Simulation summary

Calculations on LiCaBO3 (P-1) with PBEsol yield a formation energy of -2.71 eV per atom. Calculations on monoclinic GaPSe2S2 (No. 5) with r2SCAN+rVV10 yield a formation energy of -0.43 eV per atom. Calculations on monoclinic YNiIn (No. 12) with MS0 (remark: doubtful: it includes the strain energy of another functional's geometry) yield a formation energy of -0.54 eV per atom. Calculations on V3Se4S2 (P-6m2) with r2SCAN+rVV10 yield a formation energy of -0.90 eV per atom. Calculations on orthorhombic TiNbAl4 (No. 38) with MS-PBEl yield a formation energy of -0.40 eV per atom. With r2SCAN, we obtain for orthorhombic RbKF3 (No. 74) a formation energy of -2.36 eV per atom. Calculations on rhombohedral K4Pa3PuTe8 (No. 166) with r2SCAN+rVV10 yield a formation energy of -1.24 eV per atom. With r2SCAN+rVV10, we obtain for La4SiBr6 (Pbam) a formation energy of -1.88 eV per atom. With r2SCAN, we obtain for cubic Hf4C3O (No. 221) a formation energy of -1.50 eV per atom. With r2SCAN, we obtain for monoclinic Rb2CN2 (No. 12) a formation energy of -0.59 eV per atom. With optPBE-vdW, we obtain for trigonal Cd3Se2Te (No. 156) a formation energy of -0.54 eV per atom. Calculations on tetragonal Hf2IrAl8 (No. 123) with r2SCAN yield a formation energy of -0.55 eV per atom. With PBEsol, we obtain for rhombohedral Ba3ZnS4 (No. 167) a formation energy of -1.81 eV per atom. Calculations on monoclinic CuIn2Se3I (No. 8) with r2SCAN+rVV10 yield a formation energy of -0.57 eV per atom. With vdW-DF-cx, we obtain for Gd3Ga5O12 garnet a formation energy of -2.63 eV per atom. Calculations on ZrCuGe (P63/mmc) with PBEsol yield a formation energy of -0.62 eV per atom. With BEEF-vdW, we obtain for tetragonal Ba2CoCuN (No. 123) a formation energy of -0.29 eV per atom. With LDA, we obtain for hexagonal MgMoN2 (No. 186) a formation energy of -0.95 eV per atom. With r2SCAN, we obtain for tetragonal Hf3Zn2 (No. 123) a formation energy of -0.18 eV per atom. With r2SCAN, we obtain for tetragonal Mg5Pd4Al4 (No. 87) a formation energy of -0.56 eV per atom. Calculations on VS4I (P-1) with r2SCAN+rVV10 yield a formation energy of -0.53 eV per atom. Calculations on orthorhombic Au4BrCl3 (No. 35) with r2SCAN+rVV10 yield a formation energy of -0.25 eV per atom. Calculations on trigonal SnWSe2Te2 (No. 156) with LDA (remark: doubtful: it includes the strain energy of another functional's geometry) yield a formation energy of -0.12 eV per atom. Calculations on matlockite-type BiOCl with BLYP (remark: it relaxed far from the starting structure) yield a formation energy of -1.23 eV per atom. Experiment gives BiOCl (P4/nmm) a formation enthalpy of -369 kJ/mol (tetragonal).